Computed values

Q: What does HSE give for Fe3CuSi4 [R3]?
A: The computed band gap is 0.00 eV.

Task: estimate the HSE result for orthorhombic PdEu2H4 [Pnma, no. 62].
Answer: computed band gap 1.66 eV

Task: estimate the r²SCAN result for rhombohedral CuPt3Y2 [R-3m, no. 166].
Answer: computed band gap 0.00 eV

Q: What does r2SCAN+D4 give for rhombohedral Bi2GeSe4 [R3m, no. 160] (remark: without spin-orbit coupling)?
A: The computed band gap is 0.33 eV.

Task: estimate the r²SCAN result for an isolated sheet of rhombohedral CoO2 (cobalt(IV) oxide) [R-3m, no. 166] (1-layer-thick film).
Answer: computed band gap 0.00 eV

Q: What does HSE give for tetragonal Ni2Al [I4/mmm, no. 139]?
A: The computed band gap is 0.00 eV.

Task: estimate the HSE result for trigonal UTlNaCl6 [P-31c, no. 163].
Answer: computed band gap 3.22 eV

Task: estimate the HSE result for tetragonal V2CoHfGe2 [I4mm, no. 107].
Answer: computed band gap 0.00 eV

Q: What does HSE give for orthorhombic GaInCs2H4 [Amm2, no. 38]?
A: The computed band gap is 1.48 eV.

Q: What does HSE give for fluorite-type PtSn2 [Fm-3m] (+1.2% biaxial strain in the (110) plane)?
A: The computed band gap is 0.00 eV.

Task: estimate the r²SCAN result for Eu2Si2O7 [P21/c].
Answer: computed band gap 0.33 eV

Task: estimate the HSE result for monoclinic CrLiGeS3 [P2_1/m, no. 11].
Answer: computed band gap 1.66 eV

Q: What does HSE give for monoclinic GaYRb2Br6 [P2_1/c, no. 14]?
A: The computed band gap is 3.99 eV.

Q: What does r2SCAN+rVV10 give for Fr2AuBr [R-3m]?
A: The computed band gap is 2.80 eV.

Q: What does HISS give for tetragonal ordered Sn0.8Ge0.2Se(110) [I4, no. 79] (13.1 Å thick film)?
A: The computed band gap is 0.99 eV.

Task: estimate the HSE result for monoclinic C24H14N2 [P2_1, no. 4].
Answer: computed band gap 2.96 eV

Q: What does HSE give for triclinic C10H5FN2 [P-1, no. 2]?
A: The computed band gap is 3.08 eV.

Q: What does HSE give for rhombohedral TlKI2 [R3m, no. 160]?
A: The computed band gap is 3.61 eV.

Q: What does HSE give for monoclinic Cr2Ca3Si4O14 [C2/c, no. 15]?
A: The computed band gap is 4.35 eV.

Task: estimate the HSE result for monoclinic WO3 (tungstia) [P2_1/c, no. 14].
Answer: computed band gap 2.87 eV
As measured, WO3 (phase not stated) has a band gap of 2.7 eV (indirect, approximate).

Task: estimate the HSE result for rhombohedral PuRbF6 [R-3, no. 148].
Answer: computed band gap 3.78 eV

Q: What does r²SCAN give for orthorhombic ScAuCaS3 [Cmcm, no. 63]?
A: The computed band gap is 1.76 eV.

Q: What does HSE12s give for monoclinic Si2S3O [C2, no. 5]?
A: The computed band gap is 4.55 eV.

Q: What does r²SCAN give for tetragonal Al2Ir2NiVTi2 [P-4m2, no. 115]?
A: The computed band gap is 0.14 eV.